Calculated properties

Sn2As2Se5 (No. 164) was studied in HSE06+D3, where its enthalpy of formation equals -0.2 eV/atom.
Within AM05, Sr2P2O7 (No. 12) is found to have an enthalpy of formation of -2.8 eV/atom.